Computed values

[r²SCAN+rVV10] monoclinic Ba5As2 [C2/c, #15]: magnetisation = 0.079 T, spin polarisation at Fermi level = 86 %